Simulation summary

Q: What does DFT-HSE06 give for Nb5MoSn2 (P-4m2) (remark: doubtful: it includes the strain energy of another functional's geometry)?
A: The formation enthalpy is -0.3 eV atom⁻¹.

Q: What does mBEEF give for KScSe$_{2}$ (R-3m, no. 166)?
A: The formation enthalpy is -1.8 eV atom⁻¹.

Task: estimate the vdW-DF-cx result for uranium monoxide (Fm-3m, no. 225).
Answer: formation enthalpy -2.3 eV atom⁻¹

Q: What does HSE06+D3 give for Ga$_{5}$As$_{5}$H$_{5}$I$_{2}$BrCl$_{2}$ (P3m1, no. 156)?
A: The formation enthalpy is -0.4 eV atom⁻¹.

Q: What does DFT-PBEsol give for Sn$_{3}$VN (C2/m, no. 12) (remark: doubtful: the cells may differ in a second way, such as a distortion that only some of them made, so their differences needn't come from the stated change)?
A: The formation enthalpy is -0.1 eV atom⁻¹.

Task: estimate the r2SCAN+rVV10 result for C$_{13}$H$_{17}$Cl$_{2}$NO (P2$_{1}$, no. 4).
Answer: formation enthalpy -0.2 eV atom⁻¹

Task: estimate the BLYP result for TaNbCN (C2, no. 5) (remark: doubtful: it includes the strain energy of another functional's geometry).
Answer: formation enthalpy -0.9 eV atom⁻¹

Task: estimate the DFT (LDA) result for B$_{2}$NP (I-42d, no. 122) (remark: doubtful: it includes the strain energy of another functional's geometry).
Answer: formation enthalpy -0.6 eV atom⁻¹